| formula | symmetry | functional | result |
|---|---|---|---|
| Fe4 Sc1 Si2 | Pnnm | DFT-r2SCAN | Sc 3d contribution to N(EF) in states per eV per Sc atom 0.38; Fe 3d contribution to N(EF) in states per eV per Fe atom 0.57; Si 3p contribution to N(EF) in states per eV per Si atom 0.17 |
| Al1 Zr8 | I4/mmm | DFT-r2SCAN | Zr 4d contribution to N(EF) in states per eV per Zr atom 0.89; Al 3p contribution to N(EF) in states per eV per Al atom 0.29 |
| Al2 Ba1 Ge2 | Pnma | DFT-r2SCAN | Ba 5d contribution to N(EF) in states per eV per Ba atom 0.046; Al 3p contribution to N(EF) in states per eV per Al atom 0.016; Ge 4s contribution to N(EF) in states per eV per Ge atom 0.003; Ge 4p contribution to N(EF) in states per eV per Ge atom 0.072 |
| Mg1 Sn3 | Pm-3m | DFT-r2SCAN | Sn 5s contribution to N(EF) in states per eV per Sn atom 0.055; Sn 5p contribution to N(EF) in states per eV per Sn atom 0.31 |
| Ge1 Ru1 V2 | P2₁/m | DFT-r2SCAN | V 3d contribution to N(EF) in states per eV per V atom 0.95; Ru 4d contribution to N(EF) in states per eV per Ru atom 0.56; Ge 4s contribution to N(EF) in states per eV per Ge atom 0.012; Ge 4p contribution to N(EF) in states per eV per Ge atom 0.074 |
| Fe2 Ge1 Pd6 | Fmmm | DFT-r2SCAN | Fe 3d contribution to N(EF) in states per eV per Fe atom 0.65; Pd 4d contribution to N(EF) in states per eV per Pd atom 0.25; Ge 4s contribution to N(EF) in states per eV per Ge atom 0.061; Ge 4p contribution to N(EF) in states per eV per Ge atom 0.41 |
| Nb3GaC2 | P63/mmc | DFT-r2SCAN | Nb 4d contribution to N(EF) in states per eV per Nb atom 0.38; Ga 4s contribution to N(EF) in states per eV per Ga atom 0.009; Ga 4p contribution to N(EF) in states per eV per Ga atom 0.051; C 2p contribution to N(EF) in states per eV per C atom 0.15 |
| HfPdAg | Cmcm | DFT-r2SCAN | Hf 5d contribution to N(EF) in states per eV per Hf atom 0.51; Pd 4d contribution to N(EF) in states per eV per Pd atom 0.085; Ag 4d contribution to N(EF) in states per eV per Ag atom 0.027 |
| CuAu14Al | Amm2 | DFT-r2SCAN | Cu 3d contribution to N(EF) in states per eV per Cu atom 0.10; Au 5d contribution to N(EF) in states per eV per Au atom 0.093; Al 3p contribution to N(EF) in states per eV per Al atom 0.46 |
| Sb1 Ti2 Zr1 | Cmcm | DFT-r2SCAN | Zr 4d contribution to N(EF) in states per eV per Zr atom 0.73; Ti 3d contribution to N(EF) in states per eV per Ti atom 0.56; Sb 5s contribution to N(EF) in states per eV per Sb atom 0.003; Sb 5p contribution to N(EF) in states per eV per Sb atom 0.081 |
| Ca3Rh2Ga4 | C2/m | DFT-r2SCAN | Ca 3d contribution to N(EF) in states per eV per Ca atom 0.31; Rh 4d contribution to N(EF) in states per eV per Rh atom 0.35; Ga 4s contribution to N(EF) in states per eV per Ga atom 0.031; Ga 4p contribution to N(EF) in states per eV per Ga atom 0.36 |
| Ag2 Pd9 Sc1 | P4/mmm | DFT-r2SCAN | Sc 3d contribution to N(EF) in states per eV per Sc atom 0.18; Pd 4d contribution to N(EF) in states per eV per Pd atom 0.99; Ag 4d contribution to N(EF) in states per eV per Ag atom 0.063 |
| Br7 I1 Mn3 | Cm | r²SCAN+U+rVV10 | Mn 3d contribution to N(EF) in states per eV per Mn atom 0.39; I 5p contribution to N(EF) in states per eV per I atom 0.79; Br 4p contribution to N(EF) in states per eV per Br atom 0.54 |
| Sr2CuGa3Al4 | P-4m2 | DFT-r2SCAN | Sr 4d contribution to N(EF) in states per eV per Sr atom 0.32; Cu 3d contribution to N(EF) in states per eV per Cu atom 0.097; Ga 4s contribution to N(EF) in states per eV per Ga atom 0.016; Ga 4p contribution to N(EF) in states per eV per Ga atom 0.24; Al 3p contribution to N(EF) in states per eV per Al atom 0.24 |
| Ag2 Sc1 Te3 | C2/m | r²SCAN+rVV10 | Ag 4d contribution to N(EF) in states per eV per Ag atom 0.13; Sc 3d contribution to N(EF) in states per eV per Sc atom 0.23; Te 5s contribution to N(EF) in states per eV per Te atom 0.007; Te 5p contribution to N(EF) in states per eV per Te atom 0.59 |
| Cr1 Fe1 Zn2 | P4mm | DFT-r2SCAN | Cr 3d contribution to N(EF) in states per eV per Cr atom 0.38; Fe 3d contribution to N(EF) in states per eV per Fe atom 0.64; Zn 3d contribution to N(EF) in states per eV per Zn atom 0.007 |